Computed values

- In2O3, In migration by the vacancy mechanism, bixbyite, charge -3: CCSD(T) embedded in RPA+ (remark: not checked against measurements) barrier height for a single migration step of 3.36 Å (shortest jump length) 2.34 eV
- HfO2 (P21/c), Ru migration by the interstitial mechanism, monoclinic, charge +1, unpaired electrons: 1: HSE06 E$_{mig}$ within the (1 0 0) plane 3.26 eV
- Ca2ZrO4 (Pbam), O migration by the vacancy mechanism, charge: -2, path: the easiest: r2SCAN on a learned potential's paths migration energy ΔE$_{m}$ 1.00 eV
- ZrN (Fm-3m), W migration by the vacancy mechanism, rock-salt, on Zr's site, paired with a vacancy of Zr: r2SCAN (remark: The lowest form has the vacancy as far from the guest as the definition allows, so they may repel, and be kept together only by the definition) E$_{mig}$ for 3D diffusion 3.88 eV, max. E$_{TS}$ over solute jumps 3.88 eV
- zinc oxide, diffusion of interstitial Au, 1+ charge state: HSE06 (remark: this method missed its lab check) barrier to long-range migration in 3D 1.12 eV
- rock-salt titanium carbide (Fm$\bar{3}$m, no. 225), diffusion of interstitial C, path: the easiest: r2SCAN on a learned potential's paths migration energy ΔE$_{m}$ 0.34 eV
- aluminum arsenide, diffusion of interstitial Sn, 2+ charge state: HSE06 barrier to long-range migration in 3D 0.99 eV
- carbon, diffusion of interstitial Ga, diamond-cubic, 1+ charge state: RPA+ on HSE06's orbitals (remark: In earlier runs, with structures that HSE06 relaxed itself, its barrier was 3.43 eV, so r2SCAN's may not suit this or the later methods) activation energy for migration along [0 1 1] 3.34 eV
- rhombohedral LaAlO3 (R-3c), O migration by the vacancy mechanism, charge: -2, path: the easiest: r2SCAN on a learned potential's paths migration energy ΔE$_{m}$ 0.60 eV
- strontium titanate, diffusion of interstitial Cl, tetragonal, 1+ charge state: HSE06 (remark: In earlier runs, with structures that HSE06 relaxed itself, its barrier was 1.65 eV, so r2SCAN's may not suit this or the later methods; this method missed its lab check) barrier to long-range migration in 3D 1.47 eV
- gallium phosphide, diffusion of interstitial Hf, 4+ charge state: HSE06 E$_{mig}$ for 3D diffusion 2.40 eV
- calcium fluoride (Fm$\bar{3}$m, no. 225), diffusion of interstitial S, fluorite-type, 2+ charge state: r2SCAN E$_{mig}$ for 3D diffusion 1.09 eV
- hafnium silicate, diffusion of interstitial Cl, zircon-type, 1+ charge state: r2SCAN (remark: The lowest form's or the saddle's largest moves, in the smaller cell and then in HSE06, add up to over 0.8 Å, so HSE06's value is less sure; this method missed its lab check) activation energy for migration along [0 0 1] 0.27 eV
- strontium sulfide, S vacancy hopping, rock-salt, 2+ charge state: RPA+ on r2SCAN's orbitals (remark: not checked against measurements) barrier height for a single migration step of 4.27 Å (shortest jump length) 1.89 eV
- AlN, C migration by the interstitial mechanism, wurtzite, charge -2: RPA+ on r2SCAN's orbitals (remark: In r2SCAN a form with the displaced host atom further from the guest, or the host further rearranged, lies up to 0.1 eV below the lowest compact form; this method missed its lab check) barrier to long-range migration in 3D 1.72 eV
- silicon carbide, diffusion of interstitial B, 3C, 3+ charge state: RPA+ on HSE06's orbitals (remark: this method missed its lab check) barrier to long-range migration in 3D 3.02 eV
- lanthanum oxide, diffusion of interstitial Zn, hexagonal, neutral charge state: r2SCAN (remark: this method missed its lab check) E$_{mig}$ (within the (0 0 1) plane) 0.92 eV
- Ti (P63/mmc), Sn migration by the vacancy mechanism, hcp, on Ti's site, paired with a vacancy of Ti: r2SCAN E$_{mig}$ within the (0 0 1) plane 0.67 eV, max. E$_{TS}$ over solute jumps 0.66 eV, upper limit of the migration energy for three-dimensional diffusion 0.94 eV, diffusion activation energy 2.81 eV, formation energy ΔE$_{f}$ per vacancy 2.34 eV, binding energy between a solute atom and a vacancy (positive if favourable) 0.20 eV; vs experiment: Ti (β, Im-3m): activation energy of diffusion 3.0008 eV (for Sn, above about 1200 C, radioactive tracer)
- GaN, B migration by the interstitial mechanism, wurtzite, charge +1: RPA+ on r2SCAN's orbitals (remark: this method missed its lab check) E$_{mig}$ (within the (0 0 1) plane) 1.44 eV
- monoclinic lanthanum tantalate (P2$_{1}$/c, no. 14), O vacancy hopping, ion charge: -2, path: the easiest: r2SCAN on a learned potential's paths migration energy ΔE$_{m}$ 0.46 eV
- gallium antimonide, diffusion of interstitial Ni, neutral charge state: r2SCAN barrier to long-range migration in 3D 0.46 eV
- zirconia, diffusion of interstitial Ca, monoclinic, 2+ charge state: RPA+ on r2SCAN's orbitals (remark: this method missed its lab check) E$_{mig}$ (within the ($\bar{1}$ 0 2) plane) 2.25 eV
- ordered In$_{0.5}$Ga$_{0.5}$As (P$\bar{4}$m2, no. 115), diffusion of interstitial Mo, ordered zinc-blende, 2+ charge state, unpaired electrons: 2: r2SCAN (remark: The search reached its limit of time before it had tried every likely hop, so a lower path is likelier than usual; If the spin changes on the way, to 4 unpaired electrons, the barrier in r2SCAN could be as low as 0.62 eV; If the spin changes on the way, to 4 unpaired electrons, the barrier in HSE06 could be as low as 0.62 eV) E$_{mig}$ within the (0 0 1) plane 0.85 eV, upper limit of the migration energy for three-dimensional diffusion 1.15 eV
- germanium dioxide (P3$_{1}$21, no. 152), diffusion of interstitial Pd, α-quartz, neutral charge state: r2SCAN migration barrier E$_{m}$ in the [0 0 1] direction 0.44 eV, upper limit of the migration energy for three-dimensional diffusion 0.93 eV